{"formula": "monolayer HfS₂ stacked on monolayer MoSe₂", "xc": "r²SCAN+rVV10 with HSE06 band edges", "electron barrier from the lower sheet into the upper [eV]": -1.02}
{"formula": "monolayer SnSb₂Te₄ stacked on monolayer SnSe₂", "xc": "r²SCAN+rVV10 with HSE06 band edges", "remark": "unreliable, as it has next to no gap", "electron barrier from the lower sheet into the upper [eV]": 0.460}
{"formula": "monolayer YOI stacked on monolayer CdPSe₃", "xc": "r²SCAN+rVV10 with HSE06 band edges", "electron barrier from the lower sheet into the upper [eV]": 1.44}
{"formula": "monolayer PtTeSe stacked on monolayer PtSe₂", "xc": "r²SCAN+rVV10 with HSE06 band edges", "electron barrier from the lower sheet into the upper [eV]": -0.333}
{"formula": "monolayer HfS₂ stacked on monolayer MoS₂", "xc": "r²SCAN+rVV10 with HSE06 band edges", "electron barrier from the lower sheet into the upper [eV]": -0.696}
{"formula": "monolayer HfS₃ stacked on monolayer MoTeSe", "xc": "r²SCAN+rVV10 with HSE06 band edges", "electron barrier from the lower sheet into the upper [eV]": -0.426}
{"formula": "monolayer MoSi₂N₄ stacked on monolayer GaS", "xc": "r²SCAN+rVV10 with HSE06 band edges", "electron barrier from the lower sheet into the upper [eV]": -0.059}
{"formula": "monolayer MoSeTe stacked on monolayer MoTe₂", "xc": "r²SCAN+rVV10 with HSE06 band edges", "electron barrier from the lower sheet into the upper [eV]": 0.277}
{"formula": "monolayer WS₂ stacked on monolayer ZrS₂", "xc": "r²SCAN+rVV10 with HSE06 band edges", "electron barrier from the lower sheet into the upper [eV]": 1.19}
{"formula": "monolayer WSTe stacked on monolayer MoTeSe", "xc": "r²SCAN+rVV10 with HSE06 band edges", "electron barrier from the lower sheet into the upper [eV]": 1.117}
{"formula": "monolayer LaOCl stacked on monolayer MoSi₂N₄", "xc": "r²SCAN+rVV10 with HSE06 band edges", "electron barrier from the lower sheet into the upper [eV]": 1.39}
{"formula": "monolayer PbI₂ stacked on monolayer MoSi₂N₄", "xc": "r²SCAN+rVV10 with HSE06 band edges", "electron barrier from the lower sheet into the upper [eV]": -0.676}
{"formula": "monolayer MoSeS stacked on monolayer PtSeTe", "xc": "r²SCAN+rVV10 with HSE06 band edges", "electron barrier from the lower sheet into the upper [eV]": -0.507}
{"formula": "monolayer MoSTe stacked on monolayer GaSe", "xc": "r²SCAN+rVV10 with HSE06 band edges", "electron barrier from the lower sheet into the upper [eV]": 0.0468}
{"formula": "phosphorene on SiH", "xc": "r²SCAN+rVV10 with HSE06 band edges", "electron barrier from the lower sheet into the upper [eV]": -1.215}
{"formula": "monolayer CaI₂ stacked on monolayer MoTeSe", "xc": "r²SCAN+rVV10 with HSE06 band edges", "electron barrier from the lower sheet into the upper [eV]": 1.73}
{"formula": "monolayer WTeSe stacked on monolayer GaS", "xc": "r²SCAN+rVV10 with HSE06 band edges", "electron barrier from the lower sheet into the upper [eV]": -0.373}
{"formula": "SrFI on HfNI", "xc": "r²SCAN+rVV10 with HSE06 band edges", "electron barrier from the lower sheet into the upper [eV]": 2.05}
{"formula": "monolayer TiNBr stacked on monolayer BiOI", "xc": "r²SCAN+rVV10 with HSE06 band edges", "electron barrier from the lower sheet into the upper [eV]": -0.584}
{"formula": "monolayer MoSi₂N₄ stacked on monolayer WSTe", "xc": "r²SCAN+rVV10 with HSE06 band edges", "electron barrier from the lower sheet into the upper [eV]": -0.678}